Calculated properties

| Compound | Symmetry | Functional | Remark | Result |
|---|---|---|---|---|
| CePu4Co3 | P4/mbm | DFT-r2SCAN | - | E_form 0.0 eV per atom |
| Ba-Sr-Ca compound Ba3Sr3Ca8 | #12 | DFT-r2SCAN | - | rms Fermi velocity ⟨v_F²⟩^(1/2) 2.50 ×10⁵ m/s; ρ0 × λ 62.4 ×10⁻¹⁶ Ω m²; ħω_p,min 1.35 eV; largest principal plasma frequency 1.57 eV; resistivity–mean free path product along the best axis 51.3 ×10⁻¹⁶ Ω m²; ρλ along the worst axis 78.0 ×10⁻¹⁶ Ω m² |
| bismuth oxide (Bi2O3) | #114 | DFT-r2SCAN | signs depend on the cell's orientation | Pockels coefficient r41 1.88 pm/V; Pockels coefficient r63 0.26 pm/V |
| Ca3Zn2Si4 | C2/m | DFT-r2SCAN | metallic, and in good metals electrons carry most of the heat | K/μ 1.32; longitudinal elastic wave velocity (vl) 6.37 km s⁻¹; shear wave velocity 3.91 km s⁻¹; Debye velocity 4.32 km s⁻¹; Debye temperature 467 K; minimum lattice thermal conductivity κ_min 1.0 W/(m·K) |